DFT results

KNOF2 (space group Pnma)
functional: r2SCAN
Fröhlich α (electrons): 12.6
mean polar LO phonon energy: 43 meV